Within r²SCAN+D3(BJ), S2As2O9 (P21/c) (at 1.5 GPa) is found to have a longest O–X distance (X = first-shell neighbor) of 1.758 angstrom.

orthorhombic Li2O (Pnma) (at 16 GPa) was studied in hybrid DFT (HSE06), where its longest O–X distance (X = first-shell neighbor) equals 2.011 angstrom and its volume change equals -13.09 %.

Within hybrid DFT (HSE06), La4PtO8 (Cmmm) (at 1.5 GPa) is found to have a longest O–X distance (X = first-shell neighbor) of 2.186 angstrom and a volume change of -1.165 %.